DFT results

compound	symmetry	functional	conventional cell volume (20 atoms) [Å³]
CuPTe3	P42/mnm	r2SCAN	556.3